1. MnYSi2 [P21/m, No. 11]: r2SCAN meta-GGA energy above hull 7 meV/atom, cohesive energy 4.81 eV/atom, states at Fermi level 0.40 per eV per atom, unenhanced Sommerfeld coefficient 3.80 mJ/(mol K²), density 4.77 g/cm³